Calculated properties

## Ti5Co2 in C2/c, -2% uniaxial strain along [010]
DFT-r2SCAN results
longest distance from Co to its first shell of neighbours: 2.945 Å